crystal  space group  system  method  remark  result  experiment
VF<sub>4</sub>  C2/m  -  r2SCAN+U+rVV10  -  electron DOS effective mass 20 m0; CB effective density of states at room temperature 2.2e+21 cm⁻³; CB1–CB2 separation within the CBM spin channel 0.00 eV; energy separation to the opposite-spin conduction band minimum 0.72 eV; effective mass (holes) 8.3 m0; density-of-states mass m<sub>d</sub>* for holes 19 m0  -
Zr<sub>3</sub>Co<sub>3</sub>Ga  Cmcm  -  DFT-r2SCAN  -  bare Drude plasma energy 3.35 eV; minimum unscreened plasma energy over polarizations 2.43 eV; lowest plasmon energy 15.70 eV; percentage of solar radiation absorbed by an opaque slab 39 %; daylight transmittance of a 10 nm film 17 %; energy width ΔE of the hyperbolic window 0.00 eV  -
Ag<sub>2</sub>SnTe<sub>2</sub>Se  Cmc2<sub>1</sub>  -  r2SCAN+rVV10  -  mean force-constant self-term for Ag 50 N/m; mean force-constant self-term for Sn 147 N/m; mean force-constant self-term for Te 106 N/m; mean force-constant self-term for Se 98 N/m  -
HfNb2N  P4/nmm  (101) surface, 9.3 Å film  DFT-PBEsol  -  surface formation energy 2.6 J/m²  -
ZnAuF3  Pbca  -  DFT-r2SCAN  -  volume 13 Å^3/atom  -
Cs<sub>2</sub>MgSn<sub>3</sub>Se<sub>8</sub>  P2<sub>1</sub>2<sub>1</sub>2<sub>1</sub>  geometry from r2SCAN plus rVV10 nonlocal correlation  G₀W₀@HSE06  -  calculated band gap 2.9 eV  band gap 1.92 eV (orthorhombic)
FeInSi2  Cmcm  -  DFT-r2SCAN  -  theoretical density 6.376 g/cm3; average nearest-neighbor distance ⟨d<sub>NN</sub>⟩ 2.421 Å; unit-cell parameter a 3.600 Å; b-axis length 9.070 Å; lattice constant c 7.237 Å; average distance from the In site to its 13 nearest neighbors 2.913 Å  -
CaAuSb  P63mc  -  WC  doubtful: it relaxed to a cell whose proportions differ from the given one's by over 8%  calculated band gap 0.0 eV  -
La<sub>2</sub>MnIr<sub>4</sub>Ge<sub>3</sub>  P-4m2  -  DFT-r2SCAN  -  largest local spin moment inside an integration sphere 3.65 μ_B  -
HfZr7  Immm  -  DFT-r2SCAN  -  formation enthalpy 0.0 eV/atom  -
MgZn<sub>3</sub>W<sub>4</sub>Se<sub>16</sub>  C2  -  DFT-r2SCAN  -  theoretical density 6.111 g/cm3; average nearest-neighbor distance ⟨d<sub>NN</sub>⟩ 2.440 Å; unit-cell parameter a 12.43 Å; b-axis length 16.06 Å; lattice constant c 7.376 Å; lattice angle β of the conventional cell 125.0 °  -
FrAm<sub>2</sub>F<sub>8</sub>  C2/m  -  DFT-r2SCAN  -  density of states at the Fermi level 0.90 per eV per atom  -